Computed values

| Crystal | Symmetry | System | Functional | Isochoric heat capacity [MJ/(m³ K)] |
|---|---|---|---|---|
| CaCoSi4O10 | Ccce | at 300 K | r²SCAN+U | 2.10 |